crystal & symmetry & theory & remark & result & expt. \\
\hline
AlPd5 & Pnma, orthorhombic & r²SCAN & - & mass density 10.58 g cm⁻³; decomposition energy ΔEd (compound minus competing phases) -24 meV/atom; cohesive energy 4.48 eV atom⁻¹; N(EF) 0.55 per eV per atom & - \\
H5NO6PV & Pca21, orthorhombic & r2SCAN+rVV10 & - & minimum hydrogen–oxygen bond distance d_min 1.01 angstrom; minimum nitrogen–hydrogen bond distance d_min 1.03 angstrom; minimum phosphorus–oxygen bond distance d_min 1.51 angstrom; minimum vanadium–oxygen bond distance d_min 1.59 angstrom & - \\
InGa3NSb3 & P3m1 & r²SCAN & - & enthalpy of formation 0.12 eV atom⁻¹ & - \\
In2N4W & I-4, tetragonal & r²SCAN & - & mass density 6.76 g cm⁻³; decomposition energy ΔEd (compound minus competing phases) 170 meV/atom; cohesive energy 4.65 eV atom⁻¹ & - \\
Br2Mg & P-3m1, trigonal & PBE & - & calculated Eg^dir 4.45 eV & band gap 8.2 eV \\
O9Sc4V2 & P-3c1, trigonal & r2SCAN+U & - & number of 3d electrons per scandium atom in filled states 1.2; Sc 3d-band center vs. VBM (occupied states) -4.32 eV; number of 3d electrons per vanadium atom in filled states 3.1; V 3d-band center vs. VBM (occupied states) -2.22 eV; number of 2p electrons per oxygen atom in filled states 5.0; O 2p-band center vs. VBM (occupied states) -3.85 eV & - \\
PdAu2F6 & P-1 & r2SCAN+rVV10 & - & stiffness coefficient c24 4.5 GPa; stiffness coefficient c25 -8.4 GPa; stiffness coefficient c26 0.4 GPa; stiffness coefficient c34 11.2 GPa; stiffness coefficient c35 -27.1 GPa; stiffness coefficient c36 -14.7 GPa & - \\
NiFeO2(OH)2 & Cc & r2SCAN+U & not an altermagnet & transport spin polarization for the optimal current direction 0.00 %; maximal altermagnetic spin-splitting energy 0.00 eV; average AM spin splitting 0.000 eV & - \\